compound; space group; functional; result
La3InTe6; R3m, no. 160; PET-OMAD-S+D3(BJ) (machine-learned potential); "volume of the conventional unit cell (hexagonal axes) 990.8 Å³; number of formula units Z 3"
MnAl2O4 spinel; Fd-3m; r²SCANh; "volume of the conventional unit cell 546.0 Å³; number of atoms in the cell 56"
Sr2AuZn4Al3; P-4m2; DFT (r2SCAN); "volume of the conventional unit cell (10 atoms) 208.3 Å³; volume per atom 20.83 Å³"
Mg3Zn4CdS2Se2Te4; P1, no. 1; DFT-PBEsol; "unit cell volume 420.7 Å³; number of atoms in the cell 16"
FeRh2; I41/amd; DFT (r2SCAN); unit-cell volume (Z = 8) 321.4 Å³
Pd5Au4Bi; P4/mmm; DFT (r2SCAN); "unit-cell volume 171.2 Å³; number of atoms in the cell 10; volume per atom 17.12 Å³"
Nb2C; P-3m1, no. 164; DFT-PBEsol; "cell volume V 41.38 Å³; number of atoms in the cell 3"
rock-salt CsBr; Fm-3m; PET-MAD-S 1.6 (machine-learned potential); volume of the conventional unit cell (8 atoms) 391.2 Å³
Y3Sb2As; Immm, no. 71; DFT-PBE; "cell volume 337.4 Å³; number of formula units Z 2; volume per atom 28.12 Å³"
InGa3P3Sb; R3m, no. 160; r²SCAN+D4+SOC; "unit cell volume (hexagonal axes) 561.6 Å³; number of formula units Z 3"
MgZn5S6; R3, no. 146; MACE-MPA-0 (machine-learned potential); "unit-cell volume (hexagonal axes) 746.1 Å³; number of atoms in the cell 36"
Ti4Ni15Al; P4/mmm, no. 123; DFT (r2SCAN); "volume of the conventional unit cell (Z = 1) 225.8 Å³; volume per atom 11.29 Å³"